First-principles data

With r2SCAN, we obtain for the Co-Be-Ga compound CoBe8Ga [R3m] a cell volume (hexagonal axes, Z = 6) of 520.8 Å³ and a volume per atom of 8.680 Å³.
With rVV10, we obtain for AlBAs2 [P3m1] a conventional cell volume of 144.9 Å³ and a number of formula units Z of 2.
Calculations on chlorine cyanide [Pmmn] with optB86b-vdW yield a cell volume V of 117.4 Å³ and a number of formula units Z of 2.
Calculations on cesium dysprosium cadmium selenide (CsDyCdSe3) [Cmcm] with RPBE yield a unit-cell volume of 842.6 Å³ and a number of atoms in the cell of 24.
With AM05, we obtain for Sr2GeO4 [Fddd] a cell volume (Z = 8) of 900.3 Å³.
With PBE+U, we obtain for Ag2MnSn2F14 [C2/m] a unit-cell volume (38 atoms) of 576.5 Å³ and a volume per atom of 15.17 Å³.
Calculations on GeC3O8 [C2] with optB88-vdW yield a unit-cell volume of 214.9 Å³ and a number of formula units Z of 2.
Calculations on Nb3In [Pm-3n] with rev-vdW-DF2 yield a volume of the conventional unit cell of 149.3 Å³ and a number of atoms in the cell of 8.